DFT results

| Compound | Symmetry | System | Theory | Remark | Result |
|---|---|---|---|---|---|
| KEuPO4 | Pnma | - | r2SCAN meta-GGA | - | number of electrons in occupied 3p states per K atom 5.9; DOS-weighted average of E − E_VBM over occupied K 3p states -15.91 eV; number of electrons in occupied 5d states per Eu atom 0.8; DOS-weighted average of E − E_VBM over occupied Eu 5d states -7.27 eV; number of electrons in occupied 4f states per Eu atom 7.0; DOS-weighted average of E − E_VBM over occupied Eu 4f states -0.09 eV |
| monoclinic CoBrF2 | C2/m | - | r²SCAN+U+rVV10 | - | spontaneous magnetization 0.54 T; spin polarization ratio at the Fermi level 0.0 % |
| trigonal YAlWO6 | P-31c | T = 600 K | r2SCAN meta-GGA | - | lattice thermal conductivity along the a axis 3.7 W/(m K); lattice thermal conductivity along [010] 3.7 W/(m K); lattice part of the thermal conductivity along c 2.8 W/(m K) |
| monoclinic LiAsO3 | C2/c | (1 1 0) surface, top layer O, then Li, from the bulk band edges | HSE06 hybrid DFT | - | valence band maximum below the vacuum level 9.43 eV |
| monoclinic MnFe2Co3Sn6 | P2/m | - | r2SCAN meta-GGA | - | magnetic moment 0.00 μB per atom |
| Ga2Te2Se | Cc | - | r²SCAN and r²SCAN+rVV10 | signs depend on the cell's orientation | Pockels coefficient r33 7.12 pm/V; Pockels coefficient r11 4.33 pm/V; Pockels coefficient r13 -4.00 pm/V; Pockels coefficient r51 -2.66 pm/V; Pockels coefficient r53 2.27 pm/V; Pockels coefficient r31 1.77 pm/V |
| orthorhombic SrMg4Pd | Pmma | - | r2SCAN meta-GGA | - | number of electrons in occupied 4d states per Pd atom 9.7; mean energy of the filled palladium 4d states measured from the Fermi level -3.28 eV |
| monoclinic Ba3In2P4 | C2/c | carbon substitutional on phosphorus (C_P), 8f site at (0.16, 0.09, 0.57) | r²SCAN+rVV10 with HSE06 band edges | - | PL FWHM (300 K, electron capture, initial charge 0) 0.32 eV |
| tetragonal TiO2 | P4_2/mnm | carbon hopping between interstitial positions, rutile, q=+4 | HSE06 hybrid DFT | - | E_m along [0 0 1] 0.87 eV |
| monoclinic K2Co(CO3)2·4H2O | P2_1/c | - | r²SCAN+U+rVV10 and HSE06 | - | low-frequency dielectric constant 5.6 |
| orthorhombic LiUO3F | Pnma | - | r²SCAN+D4 | - | calculated density 5.06 g/cm3; energy relative to competing phases 105 meV atom⁻¹ |
| TiN(001)/HfO2(−111) (baddeleyite structure) interface | - | - | r²SCAN+rVV10 | - | interface spacing 1.82 Å |
| Sr2MnO4 | I4/mmm | - | PBEsol+U, on the structure from r²SCAN+U, of the electrons alone, at long wavelengths | - | linear birefringence 0.276; RI 2.513 |
| Ca2MnTaO6 | P-1 | - | r²SCAN with spin–orbit coupling | - | m_orb(Mn) for M ∥ [0.54 0.56 1] -0.031 Bohr magnetons; m_orb(Mn) for M ∥ [0.84 1 −0.20] -0.008 Bohr magnetons |
| tetragonal Ba2Ag3In4Ge | P-4m2 | - | r2SCAN meta-GGA | - | minimum Ag–In interatomic distance 2.79 Å; minimum In–Ge interatomic distance 2.83 Å; minimum Ba–In interatomic distance 3.64 Å |
| orthorhombic RuCo3Si8 | Cmmm | 12 GPa | r²SCAN+rVV10 | - | electronic density of states near the Fermi level (within about 0.4 eV) 0.356 states/eV per atom |